Computed values

Compound & Space group & Functional & Unit cell volume (10 atoms) [Å³] \\
\hline
K2NaRhH6 & #164 & r²SCAN & 165.0 \\